First-principles data

compound; space group; theory; remark; result
TiV₂N₃ (titanium vanadium nitride); Immm; r2SCAN; -; cell volume (12 atoms) 110.3 Å³
Ti₃NbGe₂ (titanium niobium germanide); Pm; r2SCAN; -; cell volume (Z = 3) 294.3 Å³
CdC₄N₂H₁₄Cl₄; P2₁/c; r2SCAN+D4; -; "cell volume 540.5 Å³; number of formula units Z 2"
SiO2; I41/amd; PBE; -; "cell volume 106.0 Å³; number of atoms in the cell 12"
VPt2; Cmcm; HSE06; -; "cell volume 173.6 Å³; number of formula units Z 4"
Mo₃WS₆Te₂; P3m1; rVV10; -; "cell volume 244.9 Å³; number of formula units Z 1"
Lu-Co compound LuCo; P2₁/m; SevenNet-l3i5 (machine-learned potential); doubtful: it relaxed to a cell whose proportions differ from the given one's by over 8%; "cell volume 73.26 Å³; number of formula units Z 2"
Mg-Rh-Bi compound MgRhBi; Pnma; r2SCAN+rVV10; -; cell volume (12 atoms) 249.6 Å³
Co₂Ga₂O₅ (cobalt gallium oxide); C2/m; r2SCAN+U; -; "cell volume 371.2 Å³; number of atoms in the cell 36; volume per atom 10.31 Å³"
Na₄NbAlAs₄ (sodium niobium aluminum arsenide); I222; r2SCAN; -; "cell volume 498.0 Å³; number of atoms in the cell 20"
Ti₂Se (titanium selenide); P6₃/mmc; MACE-MPA-0 (machine-learned potential); -; cell volume (6 atoms) 107.5 Å³
AgLiHgSiSe4; I-4; PBEsol; -; "cell volume (Z = 2) 388.3 Å³; volume per atom 24.27 Å³"